Simulation summary

| Compound | Symmetry | Theory | N(E_F) [per eV per atom] |
|---|---|---|---|
| HoCo4B | P6/mmm | r2SCAN | 0.57 |
| Ag2Mg4Zn3 | P-3m1, no. 164 | r2SCAN | 0.25 |
| FeV3 | Pm-3n, no. 223 | r2SCAN | 0.89 |
| Sc6Cu5 | Immm | r2SCAN | 0.66 |
| Sr2Ca3Ga2 | C2/m | r2SCAN | 0.83 |
| Ru6YZr5 | Cmmm, no. 65 | r2SCAN | 0.24 |
| Cu2Ni3Zn2 | C2/m, no. 12 | r2SCAN | 0.62 |
| AgBa3Fe2O9 | P-3m1, no. 164 | r2SCAN+U | 0.18 |
| Ag7SbTe6 | R3, no. 146 | r2SCAN+rVV10 | 0.52 |
| Ge2IrSc2 | C2/m, no. 12 | r2SCAN | 0.41 |
| Ba2Pt2Sr | C2/m, no. 12 | r2SCAN | 0.41 |
| Au5Cu2Pd5 | C2/m, no. 12 | r2SCAN | 0.41 |